{"compound": "Al4BSb5", "space_group": "Imm2, #44", "method": "r2SCAN", "frequency of the lowest Γ-point optical mode (negative values denote imaginary frequencies) [cm-1]": 56.05, "average lattice thermal conductivity at 300 K [W m-1 K-1]": 31.32, "directionally averaged lattice thermal conductivity at 300 K without isotope scattering [W m-1 K-1]": 32.63}
{"compound": "Zn7S4Se3", "space_group": "R3m, #160", "method": "Stillinger-Weber (force field)", "frequency of the lowest Γ-point optical mode (negative values denote imaginary frequencies) [cm-1]": 34.93}